PBEsol+D3 run on alpha-CaF2 finished: volume of the unit cell (Z = 4) = 158.4 Å³, volume per atom = 13.20 Å³
HSE run on Na2CdZnP2 in #11 finished: volume of the unit cell = 232.6 Å³, number of atoms in the cell = 12
MACE-MPA-0 (machine-learned potential) run on WIr2Al8 in #71 finished: volume of the unit cell (Z = 2) = 330.1 Å³, volume per atom = 15.01 Å³
PET-OMat-S (machine-learned potential) run on rock-salt CaTe in Fm-3m finished: volume of the unit cell = 262.1 Å³, number of atoms in the cell = 8
HSE run on AuBiTe3 in Cmc21 finished: volume of the unit cell = 690.0 Å³, number of atoms in the cell = 20
r²SCAN run on LaOsPH in P4/nmm finished: volume of the unit cell = 132.6 Å³, number of formula units Z = 2
r2SCAN+D3(BJ) run on C4H8N3O4P in #1 finished: volume of the unit cell (20 atoms) = 185.1 Å³
vdW-DF-C09 run on Ti3WAl2 in #123 finished: volume of the unit cell = 95.96 Å³, number of atoms in the cell = 6
LDA+U run on 2H-AuAlO2 finished: volume of the unit cell = 86.45 Å³, number of formula units Z = 2
SevenNet-0 (machine-learned potential) run on brownmillerite Sr2In2O5 in #46 finished: volume of the unit cell = 581.6 Å³, number of formula units Z = 4
r2SCAN+rVV10 run on Ag2HgSI2 in #36 finished: volume of the unit cell (24 atoms) = 735.6 Å³
rVV10 run on C2H7N3Se2 in P-1 finished: volume of the unit cell (Z = 2) = 298.9 Å³
GFN1-xTB (tight binding) run on Ga7N2P5 in #160 finished: volume of the unit cell (hexagonal axes) = 837.5 Å³, number of atoms in the cell = 42
GGA-PBEsol run on InB3N4 in #215 finished: volume of the unit cell (8 atoms) = 63.88 Å³
PBE+D3(BJ) run on W2Mo2S5Se3 in #156 finished: volume of the unit cell = 218.9 Å³, number of formula units Z = 1
r²SCAN run on MgHf4Se8 in #166 finished: volume of the unit cell (hexagonal axes) = 943.4 Å³, number of formula units Z = 3, volume per atom = 24.19 Å³